First-principles data

DFT (r2SCAN) gives TiCoSi (space group Pnma) a density of states at the Fermi level of 0.45 per eV per atom.

DFT (r2SCAN) gives orthorhombic intermetallic SrAg7Zn5 (space group Imm2, orthorhombic) a density of states at the Fermi level of 0.31 per eV per atom.

DFT (r2SCAN) predicts that orthorhombic intermetallic Ca2Mg (space group Cmcm, orthorhombic) has a density of states at the Fermi level of 0.88 per eV per atom.

DFT (r2SCAN) gives Zr2Zn2Sn (space group Cmmm) a density of states at the Fermi level of 0.48 per eV per atom.

DFT (r2SCAN) gives orthorhombic intermetallic HfZrRhCu (space group Amm2, orthorhombic) a density of states at the Fermi level of 0.82 per eV per atom.

r2SCAN+rVV10 predicts that tetragonal Sr8Bi5Se (strontium bismuth selenide) (space group I-4, tetragonal) has a density of states at the Fermi level of 0.51 per eV per atom.

DFT (r2SCAN) predicts that rhombohedral intermetallic TaPd12Cu6 (space group R-3, rhombohedral) has a density of states at the Fermi level of 0.36 per eV per atom.

DFT (r2SCAN) gives orthorhombic MoMn2P (molybdenum manganese phosphide) (space group Cmcm, orthorhombic) a density of states at the Fermi level of 0.59 per eV per atom.

DFT (r2SCAN) predicts that NiGe3P4 (space group I-42m) has a density of states at the Fermi level of 0.010 per eV per atom.

DFT (r2SCAN) gives rhombohedral intermetallic Mg3Cu8In (space group R3m, rhombohedral) a density of states at the Fermi level of 0.40 per eV per atom.

r2SCAN+rVV10 gives monoclinic IrBr3Cl (space group Cc, monoclinic) a density of states at the Fermi level of 0.37 per eV per atom.

DFT (r2SCAN) predicts that Sc2HfZr3N6 (space group C2/m) has a density of states at the Fermi level of 0.26 per eV per atom.

DFT (r2SCAN) predicts that BaSr3Al8 (space group P3m1) has a density of states at the Fermi level of 0.43 per eV per atom.

DFT (r2SCAN) gives La6InAl (space group P4/mmm) a density of states at the Fermi level of 1.34 per eV per atom.

DFT (r2SCAN) predicts that Na3MnCr2Se6 (space group C2/m) has a density of states at the Fermi level of 0.28 per eV per atom.

DFT (r2SCAN) gives monoclinic intermetallic Ca8Pt2Cu (space group Cm, monoclinic) a density of states at the Fermi level of 0.70 per eV per atom.

DFT (r2SCAN) predicts that tetragonal MgNi2PdN (magnesium nickel palladium nitride) (space group P4/mmm, tetragonal) has a density of states at the Fermi level of 0.55 per eV per atom.

DFT (r2SCAN) predicts that triclinic intermetallic Mg7Ga2Al2 (space group P-1, triclinic) has a density of states at the Fermi level of 0.34 per eV per atom.

DFT (r2SCAN) gives cubic CuCo5Se8 (copper cobalt selenide) (space group F-43m, cubic) a density of states at the Fermi level of 0.26 per eV per atom.

DFT (r2SCAN) predicts that monoclinic CoNi3Si4 (cobalt nickel silicide) (space group P21/m, monoclinic) has a density of states at the Fermi level of 0.26 per eV per atom.

DFT (r2SCAN) predicts that tetragonal intermetallic Ta5Nb4Fe (space group P4/mmm, tetragonal) has a density of states at the Fermi level of 1.15 per eV per atom.

DFT (r2SCAN) predicts that monoclinic Ca3Rh2Ge4 (calcium rhodium germanide) (space group C2/m, monoclinic) has a density of states at the Fermi level of 0.51 per eV per atom.

DFT (r2SCAN) predicts that hexagonal Hf6ZnAs2 (hafnium zinc arsenide) (space group P-62m, hexagonal) has a density of states at the Fermi level of 0.36 per eV per atom.

DFT (r2SCAN) predicts that orthorhombic intermetallic Ta6Mo5Co (space group Immm, orthorhombic) has a density of states at the Fermi level of 0.54 per eV per atom.

DFT (r2SCAN) gives rhombohedral Zr2Al4C5 (zirconium aluminum carbide) (space group R-3m, rhombohedral) a density of states at the Fermi level of 0.17 per eV per atom.

r2SCAN+rVV10 predicts that triclinic intermetallic SrCa3Ni (space group P-1, triclinic) has a density of states at the Fermi level of 0.76 per eV per atom.

DFT (r2SCAN) gives tetragonal intermetallic Zr3Ru2In (space group P4/mmm, tetragonal) a density of states at the Fermi level of 0.42 per eV per atom.

DFT (r2SCAN) gives tetragonal intermetallic La5AuGa4Al15 (space group I4mm, tetragonal) a density of states at the Fermi level of 0.54 per eV per atom.

DFT (r2SCAN) gives cubic intermetallic NbFeRu2 (space group Fm-3m, cubic) a density of states at the Fermi level of 0.28 per eV per atom.

DFT (r2SCAN) gives Ti6PtSb (space group Pm-3) a density of states at the Fermi level of 0.74 per eV per atom.

DFT (r2SCAN) predicts that FeB (space group Cmcm) has a density of states at the Fermi level of 0.46 per eV per atom.

DFT (r2SCAN) predicts that monoclinic intermetallic Pd3Au2 (space group P21/m, monoclinic) has a density of states at the Fermi level of 1.13 per eV per atom.